Computed values

According to PET-MAD-S 1.6 (machine-learned potential), In3P2As (space group Imm2) has a lowest optical phonon at the zone centre (negative if imaginary) of 60.38 cm⁻¹.